Simulation summary

According to HSE, TaIrCoZn (space group F-43m) (remark: other calculations of this phase find no net moment) has a magnetic moment per formula unit of 1.0 μB. At the GGA-PBEsol level, AlO(OH) (space group C2/m) shows a total spin moment per formula unit of 0.00 μB. At the r²SCAN+rVV10 level, NaLiGeS3 (space group P21) shows a net moment per formula unit of 0.00 μB. According to r²SCAN+rVV10, MoSCl (space group P21/m) has a net magnetic moment of 0.00 μB per formula unit. At the HSE level, GaAl4N5 (space group I-4m2) shows a magnetic moment of 0.00 μB/formula unit. At the revPBE0 level, Gd2CN2O2 (space group P-3m1) (remark: other calculations of this phase find no net moment) shows a magnetic moment of 14.0 μB per formula unit. At the r²SCAN level, GePoO4 (space group I41/a) shows a total magnetic moment of 0.00 μB per formula unit. At the r²SCAN level, LuHgIn2 (space group P4/mmm) shows a net magnetic moment of 0.00 μB per formula unit.